Simulation summary

When Sr2FeTaO6 [#225] is calculated with r2SCAN+U, the conduction-band effective mass is 2.60 m_e.
When C3Se2 [#64] is calculated with r2SCAN+D3(BJ), the conduction-band effective mass is 1.06 m_e.
When NbS2H [#160] is calculated with rMS-RPBEl, the conduction-band effective mass is 0.73 m_e.
When SrScAgTe3 [#63] is calculated with PBEsol (remark: doubtful: the gap is so narrow that the bands may be inverted), the conduction-band effective mass is 0.62 m_e.
When K3RbBeP2 [#160] is calculated with r2SCAN+D3(BJ)-ATM, the conduction-band effective mass is 0.33 m_e.
When anti-K2NiF4-type Ca4As2O is calculated with r2SCAN, the conduction-band effective mass is 0.30 m_e.
We ran r2SCAN+rVV10 on Cs3Rb3MgCl8 [#166] and found that its conduction-band effective mass is 0.56 m_e.
We ran r2SCAN+U on BaCoCm2O5 [#71] and found that its conduction-band effective mass is 0.94 m_e.
We ran r2SCAN on Li4Np3S8 [R-3m] and found that its conduction-band effective mass is 5.80 m_e.
We ran rMS-RPBEl on YScAu2O6 [#10] and found that its conduction-band effective mass is 3.16 m_e.
When NaCdP [#216] is calculated with HSEsol, the conduction-band effective mass is 0.07 m_e.
When PbAc2MgO6 [#14] is calculated with r2SCAN, the conduction-band effective mass is 0.55 m_e.
We ran r2SCAN+D3(BJ) on half-Heusler sodium zinc antimonide and found that its conduction-band effective mass is 0.04 m_e.
When YBi3Te6 [#11] is calculated with r2SCAN+rVV10, the conduction-band effective mass is 0.67 m_e.
When CeRuS3 [#62] is calculated with r2SCAN, the conduction-band effective mass is 27.00 m_e.
We ran r2SCAN+rVV10 on InAsSe [Pnma] and found that its conduction-band effective mass is 0.21 m_e.
When Sc2PbSnO6 [R3] is calculated with SG4, the conduction-band effective mass is 0.75 m_e.
When HfFeZn4 [#216] is calculated with r2SCAN+SOC (remark: doubtful), the conduction-band effective mass is 4.62 m_e.
When Ge2Se5 [#12] is calculated with r2SCAN, the conduction-band effective mass is 0.18 m_e.
When Rb2LiBS3 [#5] is calculated with r2SCAN+rVV10, the conduction-band effective mass is 2.60 m_e.
When Tm4Si2O7S3 [#141] is calculated with r2SCAN, the conduction-band effective mass is 1.30 m_e.
We ran PBEsol on Na3Mn2BiO6 [#5] (+0.75% (001) biaxial strain) and found that its conduction-band effective mass is 1.55 m_e.
We ran HSE06 on Nb9MoO25 [C2] and found that its conduction-band effective mass is 0.80 m_e.
When Mg2ZrTiO6 [R3] (+1.2% biaxial strain in the (11-20) plane) is calculated with r2SCAN (remark: doubtful), the conduction-band effective mass is 4.13 m_e.